Calculated properties

Formula  Symmetry  Theory  Result
Sr6RuIr2O12  C2/m  r²SCAN  average Sr Bader charge 1.60 e; average Ru Bader charge 1.88 e; average Ir Bader charge 1.75 e; average O Bader charge -1.25 e
SrNi2In3  Cmcm  r²SCAN  average Sr Bader charge 1.33 e; average Ni Bader charge -0.47 e; average In Bader charge -0.13 e